We ran r2SCAN on Ca2CrNi3P4 (P-4m2) and found that its d_NN(Ni–P) is 2.25 angstrom, its d_NN(Cr–P) is 2.39 angstrom and its d_NN(Ca–P) is 3.00 angstrom. When La4Sb2PSe (P2/m) is calculated with r2SCAN+rVV10, the d_NN(La–P) is 3.05 angstrom, the d_NN(La–Se) is 3.11 angstrom and the d_NN(La–Sb) is 3.18 angstrom.